{"formula": "rock-salt LaSe", "xc": "DFT (PBEsol)", "net spin moment [μB/atom]": 0.0}
{"formula": "Sr-Au-Sn compound Sr4Au3Sn", "sg": "Pmm2, #25", "xc": "DFT (r2SCAN)", "unscreened free-electron (Drude) plasma energy [eV]": 3.17, "smallest eigenvalue of the unscreened plasma frequency tensor [eV]": 2.22, "lowest-energy plasmon [eV]": 10.21, "LSPR quality factor −ε′/ε″ (λ = 633 nm)": 0.25, "solar absorptance of an opaque sample [%]": 47, "T_lum (film thickness 10 nm) [%]": 46}
{"formula": "C8H10ClN3O", "sg": "P-1, #2", "case": "P = 0.5 GPa", "xc": "r²SCAN+D3(BJ)", "theoretical minimum direct energy gap [eV]": 3.007}
{"formula": "Ba2CaGa2P4 (barium calcium gallium phosphide)", "sg": "C2/m, #12", "case": "n-type carriers", "xc": "r²SCAN with spin–orbit coupling", "remark": "The undoped crystal's own electrons and holes change the coefficient by 10 μV/K or more up to 10¹⁸ per cm³ at 600 K and up to 10¹⁹ at 900 K, and the second set's often at heavier doping and lower temperature too. Those values hang on the gap, and on giving electrons and holes the same relaxation time. r2SCAN usually makes a gap too narrow. HSE06 gives these bands a gap of 0.86 eV", "maximum PF/τ at 300 K [×10¹⁰ W/(m K² s)]": 11, "maximum PF/τ at 600 K [×10¹⁰ W/(m K² s)]": 26, "maximum PF/τ at 900 K [×10¹⁰ W/(m K² s)]": 38}